Computed values

Y-Ti-Fe compound YTiFe4 [#216] | r2SCAN | intensity reflection coefficient at 450 nm: 56 % | intensity reflection coefficient at 550 nm: 57 % | intensity reflection coefficient at 633 nm: 66 % | intensity reflection coefficient at 650 nm: 66 %
BaH2O10V2Zn3 [#166] | r2SCAN | E_form: -2.18 eV atom⁻¹
radium aluminum sulfide (RaAl4S7) [#31], at T = 300 K | r2SCAN | a-axis lattice thermal conductivity: 1.0 W/m·K | κ_ph ∥ b: 1.4 W/m·K | lattice thermal conductivity along the c axis: 1.9 W/m·K
Cs4BeSb2 [R-3m] | r²SCAN+rVV10 | Sb quadrupolar coupling constant C_Q (absolute value): 50.3 MHz | highest NQR transition frequency for Sb: 15.1 MHz